formula & symmetry & functional & result \\
\hline
ordered Sn0.5Si0.5O2 & Cmmm, no. 65 & PBEsol+U & unit cell volume 119.2 Å³; number of atoms in the cell 12 \\
Y4Pt4Ga & C2/m, no. 12 & HSE03 & unit cell volume (Z = 2) 391.2 Å³ \\